Simulation summary

crystal	space group	system	method	calculated band gap [eV]
XeBr2	I4/mmm	-	HSE06+D3	3.42
(11-20)-oriented ordered Rb0.5K1.5NaAs surface	P3m1, trigonal	10.6 Å slab	r2SCAN	0.44
Pd2V	Immm, orthorhombic	-	WC	0.00
F6KRe	Fm-3m, cubic	uniaxial [110] strain of +1%	WC	0.00